Compound	Symmetry	System	Functional	Result
RuOF	P42/m	-	DFT (r2SCAN)	mass-specific isochoric heat capacity at 298 K 0.422 kJ/(kg K)
α-cuprous aluminum tetrachloride	-	-	DFT (r2SCAN)	B/G ratio 1.89; longitudinal elastic wave velocity (vl) 3.12 km/s; speed of sound (transverse waves) 1.74 km/s; average sound speed v_avg 1.93 km/s; Debye temp. 198 K; glass limit of κ_lat 0.43 W m⁻¹ K⁻¹
Zn2InSbO6	R3	at 300 K	DFT (r2SCAN)	50% quantile of the κL-weighted phonon frequency distribution for a 100 nm grain size 78 cm-1; 90% quantile of the κL-weighted phonon frequency distribution for a 100 nm grain size 214 cm-1
Y2AsN	P4/mmm	-	DFT (r2SCAN)	highest zone-center phonon frequency of the computed cell 287.0 cm-1